First-principles data

At the HSE level, Mn4Pt2CuAg (C222, orthorhombic) (+3% biaxial strain in (001), no Poisson relaxation) shows a calculated band gap of 0.0 eV.
At the HSE06+D3(BJ) level, C28H24N2O4S4 (P-1, triclinic) (P = 1 GPa) (remark: doubtful: the cell isn't fully relaxed) shows a calculated band gap of 1.7 eV.
According to HSE, BiSiF7 (P2_1, monoclinic) has a calculated band gap of 7.1 eV.
At the mTASK level, KH2N (Cm, monoclinic) shows a calculated band gap of 6.2 eV.
According to r2SCAN0, SrMg2N2 (P-3m1) (+2% biaxial strain in the (0001) plane) has a calculated band gap of 3.9 eV.
At the r²SCAN level, Ca3AgGa3Si2 (P-62m) shows a calculated band gap of 0.0 eV.
As measured, TlBr (Pm-3m) has a band gap of 2.68 eV (CsCl type). At the HSE level, CsCl-type thallium bromide shows a calculated band gap of 2.5 eV.
At the GGA-PBEsol level, half-Heusler NbIrSn ((001) plane strained biaxially by -1.6%) shows a calculated band gap of 0.5 eV.
At the LDA level, Fe6CdSi (R-3m, rhombohedral) shows a calculated band gap of 0.0 eV.
According to r2SCAN+rVV10, Li2AgScI6 (R3) has a calculated band gap of 2.2 eV.
Experimentally, WO3 (P21/c) has a band gap of 2.8 eV (n-type). According to HSE, monoclinic WO3 (P21/c) (+0.5% biaxial strain in the (010) plane) has a calculated band gap of 2.6 eV.
At the LDA (VWN) level, Rb4HCl2Br (P2/m) (-0.5% uniaxial strain along [100]) shows a calculated band gap of 3.1 eV.
At the HSEsol level, LuPt2Si2 (I4/mmm, tetragonal) shows a calculated band gap of 0.0 eV.
According to PBEsol+DMFT, IrCu2Te6 (P-31m, trigonal) has a calculated band gap of 0.0 eV.
At the HSE level, BaPdTe (F-43m, cubic) shows a calculated band gap of 1.5 eV.
At the LDA level, VRu2Zn (P4/mmm) (-1.5% uniaxial strain along [110]) shows a calculated band gap of 0.0 eV.
At the HSE level, Cs3CuCd2Cl9 (P-3m1, trigonal) shows a calculated band gap of 1.1 eV.
At the r²SCAN level, Al2NbB4 (Immm) shows a calculated band gap of 0.0 eV.
According to DD-RSH-CAM, LiCuAl2S4 (I-4, tetragonal) has a calculated band gap of 4.5 eV.
At the HSE level, a (010)-oriented film of Ni3AsS (~13 Å thick, indexed on the ordered crystal's axes, outermost S replaced by Te) shows a calculated band gap of 0.0 eV.
According to HSE, K2SiO2S (P-1) has a calculated band gap of 4.8 eV.
At the TPSS level, TaIrSi (F-43m) (-2.25% biaxial strain in the (001) plane) shows a calculated band gap of 0.7 eV.
At the PBEsol+DMFT level, ZrCo5 (F-43m, cubic) (uniaxial [111] strain of -2.4%) shows a calculated band gap of 0.0 eV.
At the HSE level, BaPbBe2F8 (C2/m) shows a calculated band gap of 7.1 eV.
At the GGA-PBEsol level, HfInN2 (P4/nmm) (2 + 2 superlattice) shows a calculated band gap of 0.0 eV.
At the AM05 level, BaSrScHfO6 (F-43m, cubic) shows a calculated band gap of 0.0 eV.
According to r²SCAN, ScTiH3 (P4/nmm, tetragonal) has a calculated band gap of 0.0 eV.
According to HSE, Ba4As2BrCl (P2/m, monoclinic) has a calculated band gap of 1.7 eV.
According to PBEsol+D3(BJ), GeBiF5 (C2/c, monoclinic) (in the SnBiF5 lattice) has a calculated band gap of 2.8 eV.
According to HSE, LaPuCl6 (P-6, hexagonal) has a calculated band gap of 3.3 eV.
According to HSE12s, Ta3MnRh4 (I4/mmm, tetragonal) has a calculated band gap of 0.0 eV.
According to RS-DDH, Sn2HfO4 (P42/mbc) has a calculated band gap of 3.1 eV.